Calculated properties

HSE06 predicts that Tl2HfSnTe4 [P2/m] has a computed band gap of 0.29 eV. r²SCAN with HSE06 band edges predicts that a vacancy on the Zn sublattice in ZnInGaO₄ (indium gallium zinc oxide) [R3m] (remark: further charges may be stable) has a transition level above valence band (+3/+2) of 0.72 eV, a transition level below conduction band (+3/+2) of 2.29 eV, a transition level above valence band (-1/-2) of 1.78 eV and a transition level below conduction band (-1/-2) of 1.23 eV. r²SCAN predicts that Zr₄Ni₃Rh [Pmm2] has an interband ε2 (0.5 eV) of 85, an interband ε2 (0.75 eV) of 57, an interband ε2 (1 eV) of 42, an interband ε2 (1.25 eV) of 31, an interband ε2 (1.5 eV) of 28 and an interband ε2 (2 eV) of 21. r²SCAN gives ScCoIr₂B₂ [Cccm] (-2% equibiaxial strain in (010)) (remark: without LO-TO splitting) a highest zone-center phonon frequency of 880 cm⁻¹. SCAN gives Ba8Se5S2 [I4/mmm] a density of 4.55 g/cm³ and a states at Fermi level of 0.36 per eV per atom. r²SCAN predicts that Ti₅Pt₆Zn [Immm] has a volume of 15.2 Å³ per atom. r²SCAN gives Sc₂CuGa₂ [C2/m] an elastic constant (C11) of 169 GPa, an elastic constant (C12) of 55.5 GPa, an elastic constant (C13) of 57.7 GPa, an elastic constant (C22) of 173 GPa, an elastic constant (C23) of 65.3 GPa and an elastic constant (C33) of 155 GPa. PBEsol predicts that Cd₈Cu [C2/m] has a mean distance from the Cd site to its 12 nearest neighbours of 3.100 Å. PBEsol predicts that Ag₂CdSiS₂Se₂ [Fmm2] has a volume of 23.2 Å³ per atom. r²SCAN+U predicts that Fr₃TiF₆ [Immm] has an energy above hull of 0.0 meV/atom, a density of 6.02 g/cm³ and a formation energy with spin-orbit coupling of -3.269 eV/atom. HSE06 gives KTe (dipotassium ditelluride) [Pbam] a computed band gap of 1.47 eV. r²SCAN gives a (100)-oriented Ba₂Sc₂O₅ surface [Pbam] (terminated by O over BaSc and O, from the bulk band edges) a surface electron affinity of 1.04 eV. r²SCAN+rVV10 gives Sr₃Si₂As₄ [C2/c] a rms displacement along one axis at 298 K (Sr) of 0.103 Å, a rms displacement along one axis at 298 K (Si) of 0.088 Å and a rms displacement along one axis at 298 K (As) of 0.093 Å. PET-OMat-S (machine-learned potential) predicts that Pb₂Zn₄SSe₅ [P3m1] (remark: without LO-TO splitting) has a highest zone-center phonon frequency of 210 cm⁻¹. r²SCAN gives Mn₃Al [Pmmm] a states at the Fermi level per eV per atom of its element (Mn 3d) of 0.47 and a states at the Fermi level per eV per atom of its element (Al 3p) of 0.19. r²SCAN predicts that a (0001)-oriented NiAs-type IrSn surface (terminated by half a plane of Ir over Sn) has a tensile surface stress averaged over directions of 0.4 N/m. HISS predicts that InGa₂N₂As [P3m1] (+2.4% equibiaxial strain in (101̄0)) has a density of states within about 0.2 eV of the Fermi level of 0.049 states/eV per atom, an energy relative to the unstrained cell of 13.28 meV/atom and a mean in-plane stress, positive in tension of 5.287 GPa. Boltzmann equation in PET-MAD, on a structure that the potential relaxed and DFT didn't gives TlCu₂VTe₄ [Cc] (temperature: 300) a share of the lattice thermal conductivity that is tunnelling between modes at 300 K by the Boltzmann equation in a learned potential of 40.98 %, a share of the heat-carrying phonons' scattering that is by four-phonon collisions at 300 K by the Boltzmann equation in a learned potential of 21.1 %, a free path beyond which half of the heat is carried at 300 K by the Boltzmann equation in a learned potential of 1.5 nm, a lattice thermal conductivity along a at 300 K by the Boltzmann equation in a learned potential of 0.18 W/(m K), a lattice thermal conductivity along b at 300 K by the Boltzmann equation in a learned potential of 0.11 W/(m K) and a lattice thermal conductivity along c at 300 K by the Boltzmann equation in a learned potential of 0.34 W/(m K). r²SCAN predicts that CaRhAl4Si2 [P4/mmm] has a shear modulus of 59.1 GPa, a Young's modulus of 148 GPa, a Poisson ratio of 0.25, a density of 3.59 g/cm³, a hydrostatic bulk modulus of 98.4 GPa and a universal anisotropy index of 0.04. r²SCAN gives LaPd₆Pt₆ [Immm] a plasma frequency of 3.59 eV, a rms Fermi velocity of 2.63 ×10⁵ m/s, a resistivity times mean free path of 11.4 ×10⁻¹⁶ Ω m², a lowest plasma frequency of 3.26 eV, a highest plasma frequency of 4.08 eV and a resistivity times mean free path along best axis of 9.75 ×10⁻¹⁶ Ω m². r²SCAN gives Ta₅Al [Cmmm] a formation energy of -0.08 eV per atom. r²SCAN predicts that Chevrel phase CaMo₆S₈ has a superconducting temperature at other mu star (0.10) of 26 K and a superconducting temperature at other mu star (0.16) of 21 K. r²SCAN predicts that a (0001)-oriented Li₃Zn₂Sn₄ surface [P6₃/mmc] has a surface energy of 0.58 J/m². r²SCAN+DMFT at 600 K with a fixed double counting gives Ti₄Cr₂C₅As [P6₃/mmc] (double counting: fixed, bands: r2scan, kelvin: 600) a magnetic ions' share of the states at the poorer edge of the gap by DMFT, taken as 0 if there is no gap or a wide band sets it of 0.00 %. r²SCAN gives Sr₃Si₅ [Cmcm] an interband ε2 (0.5 eV) of 22, an interband ε2 (0.75 eV) of 22, an interband ε2 (1 eV) of 16, an interband ε2 (1.25 eV) of 12, an interband ε2 (1.5 eV) of 13 and an interband ε2 (2 eV) of 10. r²SCAN predicts that ScZr₂Sb [I4̄] (elements: metals) has an energy of the cheapest swap of two unlike atoms of 0.08 eV. r²SCAN+U+rVV10 gives FeAuI₄ [I4̄] a mean Bader charge (Fe) of 1.11 e, a mean Bader charge (Au) of 0.04 e and a mean Bader charge (I) of -0.29 e. r²SCAN+rVV10 predicts that LiAg₂Br₂Cl [Cmc2₁] has an energy above hull of 81 meV/atom, a cohesive energy of 2.96 eV/atom and a density of 4.43 g/cm³. OFR2 gives ordered Ge₀.₅Si₀.₅C [R3m] a density of states within about 0.2 eV of the Fermi level of 0.170 states/eV per atom. LAK gives AgInGa₂ [Pmm2] (remark: doubtful) a density of states within about 0.2 eV of the Fermi level of 0.373 states/eV per atom and a mean Fermi velocity of 9.850 10⁵ m/s. r²SCAN with HSE06 band edges predicts that In on Dy's site in Dy2O3 [Ia-3] (site 8a at 0 0 0, in the growth that favours it most) has a formation energy with Fermi level in mid gap of 0.30 eV. r²SCAN gives the (013) surface of Ti3Nb2Mo [P21/m] a surface energy of 2.22 J/m².